| Crystal | Symmetry | Theory | Result |
|---|---|---|---|
| BLiO₃Zn | P-1, triclinic | r²SCAN | conventional cell volume (12 atoms) 118.6 Å³; volume per atom 9.880 Å³ |
| Hf2PtS4Se2 | P3m1 | PET-OMat-S+D3(BJ) (machine-learned potential) | conventional cell volume 190.8 Å³; number of atoms in the cell 9 |
| Mo₃N₄Ta₃ | P4mm, tetragonal | PET-OMat-S (machine-learned potential) | conventional cell volume (Z = 1) 117.7 Å³ |
| FGaS | P3m1, trigonal | SevenNet-l3i5+D3(BJ) (machine-learned potential) | conventional cell volume 58.36 Å³; number of formula units Z 1 |
| TlBiCdCl6 | P-31c | r2SCAN+rVV10 | conventional cell volume 557.3 Å³; number of atoms in the cell 18; volume per atom 30.96 Å³ |
| Ag₂Au₂BiIn₂Sb | Amm2, orthorhombic | r²SCAN | conventional cell volume (32 atoms) 722.6 Å³ |
| Ba3Pd6In5 | Immm | r²SCAN | conventional cell volume (28 atoms) 672.0 Å³ |
| Bi₃Li₂RbS₃Te₃ | C2/m, monoclinic | r2SCAN+rVV10 | conventional cell volume 1457 Å³; number of atoms in the cell 48; volume per atom 30.35 Å³ |
| AsHfP | P4/nmm, tetragonal | r²SCAN | conventional cell volume (Z = 2) 104.7 Å³ |
| ILi₆O₅P | F-43m, cubic | PBEsol | conventional cell volume 590.5 Å³; number of atoms in the cell 52; volume per atom 11.36 Å³ |
| GaInNa₂Se₄ | I-4, tetragonal | PBEsol | conventional cell volume 448.1 Å³; number of atoms in the cell 16; volume per atom 28.00 Å³ |
| BaBiN₃ | Pm-3m, cubic | PET-MAD-S 1.6 (machine-learned potential) | conventional cell volume 82.86 Å³; number of atoms in the cell 5 |
| PbHg2F6 | Immm | r²SCAN | conventional cell volume (18 atoms) 272.5 Å³ |
| NaAg3HfS4 | Imm2 | r²SCAN | conventional cell volume 951.1 Å³; number of atoms in the cell 36 |
| Ag₃Bi₂CsRb₂ | R-3m, rhombohedral | HSE06 | conventional cell volume (hexagonal axes) 895.3 Å³; number of formula units Z 3; volume per atom 37.30 Å³ |
| GeSi2O6 | C2 | PET-OMat-S (machine-learned potential) | conventional cell volume (18 atoms) 245.5 Å³; volume per atom 13.64 Å³ |
| Au₂V | Cmcm, orthorhombic | PBEsol | conventional cell volume 192.3 Å³; number of formula units Z 4 |
| LuAsS2 | Cm | PET-MAD-S 1.6+D3(BJ) (machine-learned potential) | conventional cell volume 401.7 Å³; number of atoms in the cell 16; volume per atom 25.11 Å³ |
| EuF₄Mg | Cmc2₁, orthorhombic | r2SCAN+rVV10 | conventional cell volume (24 atoms) 313.9 Å³ |
| BiCsKLaS₄ | P2/m, monoclinic | PBEsol | conventional cell volume 235.1 Å³; number of formula units Z 1 |
| Ba₃O₆Y₂ | I4/mmm, tetragonal | r²SCAN | conventional cell volume (Z = 2) 410.8 Å³ |
| RhTi₂V₂ | I4/mmm, tetragonal | r²SCAN | conventional cell volume 145.6 Å³; number of atoms in the cell 10 |
| K₂Li₂Se₄Ti | C222, orthorhombic | PBEsol | conventional cell volume 472.9 Å³; number of formula units Z 2 |
| Ge₆Ta₂Ti | C222, orthorhombic | HSE06 | conventional cell volume 284.4 Å³; number of atoms in the cell 18; volume per atom 15.80 Å³ |
| LaPb | Pmmm, orthorhombic | r²SCAN | conventional cell volume (Z = 1) 63.60 Å³ |
| AuCu₂Ni₃Sn₂ | Amm2, orthorhombic | MACE-MPA-0 (machine-learned potential) | conventional cell volume 232.9 Å³; number of formula units Z 2 |
| Ag₂Te₃ | Immm, orthorhombic | PET-MAD-S 1.6 (machine-learned potential) | conventional cell volume (Z = 2) 289.2 Å³ |
| HgZn5Te6 | Cm | SevenNet-0 (machine-learned potential) | conventional cell volume (24 atoms) 734.7 Å³ |
| Fe5B2Ge | I4/mcm | PBE | conventional cell volume (Z = 4) 329.1 Å³ |
| GeOS₂Sr | P2₁2₁2₁, orthorhombic | r²SCAN | conventional cell volume (20 atoms) 463.8 Å³ |
| AlN₅Sc₂Y₂ | R3m, rhombohedral | HSE06 | conventional cell volume (hexagonal axes, Z = 3) 358.4 Å³ |
| InMg₃Ni₂Rh₂ | Fmmm, orthorhombic | r²SCAN | conventional cell volume (Z = 4) 467.5 Å³ |